{"compound": "CuGaSi2As4", "space_group": "I-42m", "method": "r²SCAN", "magnetic moment [μB/formula unit]": 0.00}